DFT results

AlGaP2 (P-4m2); r²SCAN; cell volume 81.67 Å³; number of atoms in the cell 4
MnNi4Pt (Cmmm); HSE12s; conventional cell volume (Z = 2) 161.8 Å³
CaO6SrTi2 (I-42m); TPSS; volume of the conventional unit cell 234.7 Å³; number of formula units Z 2
LaY (P63/mmc); PBE; volume of the conventional unit cell (Z = 2) 139.9 Å³; volume per atom 34.97 Å³